GGA-PBEsol gives Sc5C3N in No. 186 (sheared by +3% between the [0001] and [1-100] axes) (remark: doubtful: differences from other cells or methods may come from unequal k-meshes, smearings or other settings) a lowest zone-center optical phonon frequency (negative if imaginary) of 36.06 cm⁻¹.
r2SCAN meta-GGA predicts that BaAu2SnTe4 in No. 23 has a V/N of 36 Å^3/atom.
r2SCAN meta-GGA predicts that Zr2Co3 in No. 64 has a Zr 4d orbital occupancy per atom of 3.1, an occupied Zr 4d band center relative to the Fermi level of -2.31 eV, a Co 3d orbital occupancy per atom of 7.8 and an occupied Co 3d band center relative to the Fermi level of -2.45 eV.
r²SCAN+U+rVV10 predicts that RbTlMn2Br8 in No. 147 has a ΔE_hull of 73 meV/atom, a volumetric mass density of 4.51 g/cm^3 and a spin-orbit-corrected formation energy per atom of -1.090 eV atom⁻¹.
r²SCAN+rVV10 gives Ba7Bi2SbO2 in I4/mmm an imaginary part of the interband dielectric function at 0.5 eV of 11, an imaginary part of the interband dielectric function at 0.75 eV of 5.8, an imaginary part of the interband dielectric function at 1 eV of 2.7, an imaginary part of the interband dielectric function at 1.25 eV of 1.5, an imaginary part of the interband dielectric function at 1.5 eV of 1.1 and an imaginary part of the interband dielectric function at 2 eV of 4.6.
r²SCAN with HSE06 band edges predicts that F on O's site in Sr3B6O11F2 in P21 (site 2a at 0.31 0.02 0.69, in the growth that favours it most) has an E_form at the VBM (q = +1) of -2.51 eV and an E_form at the VBM (q = -1) of 7.52 eV.
HSE06 with spin–orbit coupling predicts that BaIrIn4 in No. 51 has a Seebeck coefficient S of the undoped material at 300 K of 5 uV/K, a Seebeck coefficient S of the undoped material at 600 K of 10 uV/K and a Seebeck coefficient S of the undoped material at 900 K of 13 uV/K.
r²SCAN+rVV10 with HSE06 band edges predicts that the Pm-3m SrTiO3(100)/P-4m2 InGaP2(001) [zincblende (100)] heterojunction, fit 4 has a valence band discontinuity ΔEv (positive if higher in SrTiO3) of -2.18 eV and a conduction band discontinuity ΔEc (positive if higher in SrTiO3) of -0.625 eV.
r²SCAN+rVV10 predicts that OsC2O2I2 in No. 9 has a V/N of 22 Å^3/atom.
r²SCAN+U gives SrAmHfTiO6 in F-43m an EFG Vzz (Sr) of 0.00 ×10²¹ V/m², an EFG Vzz (Am) of 0.00 ×10²¹ V/m², an EFG Vzz (Hf) of 0.00 ×10²¹ V/m², an EFG Vzz (Ti) of 0.00 ×10²¹ V/m², an EFG Vzz (O) of 0.82 ×10²¹ V/m² and an O quadrupolar asymmetry parameter ηQ of 0.30.
r2SCAN meta-GGA predicts that tetragonal spinel Mn3O4 has a polycrystalline shear modulus G of 48.1 GPa, an effective isotropic Young modulus Y of 130 GPa, a Poisson's ratio of a randomly oriented polycrystal of 0.349, a c11 of 271 GPa, a c12 of 91.0 GPa and a c13 of 107 GPa.
HSE06 hybrid DFT gives Na5Y4Si4O16F in No. 82 a calculated band-gap energy of 6.7 eV.
GGA-PBEsol gives RbIrS2 in No. 166 (using the KIrS2 cell parameters) a static relative permittivity of 11.
r2SCAN meta-GGA gives Co5IrPt6 in No. 71 a plasma frequency ωp of 3.99 eV, a root-mean-square Fermi velocity of 3.83 ×10⁵ m/s, a product of electrical resistivity ρ and carrier mean free path λ of 14.8 ×10⁻¹⁶ Ω m², a lowest plasma frequency ωp of 3.50 eV, a ħω_p (max) of 4.54 eV and a ρ0λ along the best axis of 11.4 ×10⁻¹⁶ Ω m².
r2SCAN meta-GGA gives La6Rh2Sn in C2/m a ρλ along the worst axis of 24.8 ×10⁻¹⁶ Ω m².
r²SCAN+U gives Cu3GeCl2F6 in No. 12 an EFG Vzz (Ge) of 1.17 ×10²¹ V/m², a Ge quadrupolar asymmetry parameter ηQ of 0.12, a magnitude of the Ge quadrupole coupling constant of 5.54 MHz, a highest-frequency Ge NQR line of 0.922 MHz, an EFG Vzz (Cl) of 12.5 ×10²¹ V/m² and a Cl quadrupolar asymmetry parameter ηQ of 0.51.
r2SCAN meta-GGA gives MgPd2Sn2 in No. 59 an imaginary part of the interband dielectric function at 3 eV of 8.9 and an imaginary part of the interband dielectric function at 5 eV of 7.5.
r²SCAN shifted to the HSE06 gap with spin–orbit coupling predicts that Rb2TlCl3 in No. 71 has a static refractive index n(0) of 1.73, a high-frequency dielectric constant ε∞ of 3.00, a refractive index at 589 nm of 1.77, an optical birefringence (λ → ∞) of 0.026, a Δn(589 nm) of 0.036 and a constringence of 24.
r²SCAN+rVV10 gives P-3m1 Hf2N2S(01-11) with an I-42d SiO2(001) overlayer a shortest nearest-neighbor distance across the interface of 1.69 angstrom.
r2SCAN meta-GGA gives Zr2IrZn in No. 38 an imaginary part of the interband dielectric function at 3 eV of 15 and an imaginary part of the interband dielectric function at 5 eV of 9.4.
r²SCAN with spin–orbit coupling predicts that RbNa2NiO2 in I4/mmm has an orbital moment μL of Ni for b-axis magnetisation of 0.040 μ_B and a Ni orbital moment for magnetization along the a axis of 0.053 μ_B.
r²SCAN+U predicts that K2FeO4 in Pnma has a paramagnetic Curie temperature θp of -2.7 K.
HSE06, as a correction to r²SCAN+rVV10 predicts that the (010) surface of CaSn2O3 in No. 62 has a surface ionisation energy calculated with HSE06 of 5.15 eV and a depth of the HSE06 conduction band minimum below the vacuum level of 3.04 eV.
r2SCAN meta-GGA predicts that the (103) surface of Ag2CdGeS4 in No. 121 (S termination above Ge, from the bulk band edges) has a VBM depth below vacuum of 5.9 eV.
r²SCAN+rVV10 gives CsK5I6 in No. 12 an EFG Vzz (Cs) of 0.51 ×10²¹ V/m², a Cs quadrupolar asymmetry parameter ηQ of 0.08, a magnitude of the Cs quadrupole coupling constant of 0.042 MHz and a highest-frequency Cs NQR line of 0.009 MHz.
r2SCAN meta-GGA predicts that FeCr2Se4 in C2/m has a single-crystal elastic constant C46 of -11.2 GPa.
r²SCAN+rVV10 gives Cs2HgPtCl6 in No. 139 a basal-plane hole effective mass of 8.0 m_0 and a hole effective mass along [001] of 0.26 m_0.
r²SCAN+rVV10 predicts that Ibam SiS2(100) on R-3m Sr3P2O8(0001) has an ideal work of separation of 0.181 J/m², a shortest nearest-neighbor distance across the interface of 3.27 angstrom and an interfacial dipole of 0.106 eV.
r2SCAN meta-GGA gives TbPtSn in No. 62 an Eliashberg coupling constant λ of 0.47, a relative contribution of the three lowest phonon branches to λ of 17 %, a superconducting transition temperature neglecting 4f magnetic moments of 0.50 K, a Tc (anisotropic gap, no 4f moments) of 0.54 K, a McMillan superconducting critical temperature in the absence of 4f moments of 0.57 K and an Allen–Dynes Tc neglecting 4f magnetic moments of 0.58 K.
GGA-PBEsol predicts that CaPb2Br5Cl in No. 8 has a lowest zone-center optical phonon frequency (negative if imaginary) of 27.69 cm⁻¹, a mean electronic dielectric constant ε∞ of 4.362 and a directionally averaged long-wavelength refractive index of 2.088.
r2SCAN meta-GGA predicts that Ag2CuGaSe4 in No. 82 has a ρλ along the worst axis of 22.1 ×10⁻¹⁶ Ω m².
r²SCAN+rVV10 gives the Bi(01-12)/ZrNCl monolayer contact an unrelaxed interfacial cleavage energy of 0.260 J/m² and a contact work function of 4.181 eV.